Calculations on rhombohedral Al3GaHf2 (space group R-3m) with r2SCAN meta-GGA yield a magnitude of the Ga quadrupole coupling constant of 3.64 MHz, a highest Ga NQR frequency of 1.82 MHz, an electric field gradient Vzz at Al of 1.10 ×10²¹ V/m², a ηQ(Al) of 0.36, a magnitude of the Al quadrupole coupling constant of 3.88 MHz and a highest Al NQR frequency of 1.14 MHz.
With r2SCAN meta-GGA, we obtain for o-LiBH4 a magnitude of the B quadrupole coupling constant of 0.121 MHz and a highest B NQR frequency of 0.060 MHz.
Calculations on monoclinic RuTbSr2O6 (space group P21/c) with r2SCAN meta-GGA yield a magnitude of the Ru quadrupole coupling constant of 6.26 MHz and a highest Ru NQR frequency of 1.70 MHz.
Calculations on monoclinic C6H12CuN4OS2 (space group Cc) with r2SCAN+rVV10 yield a magnitude of the O quadrupole coupling constant of 10.7 MHz and a highest O NQR frequency of 2.91 MHz.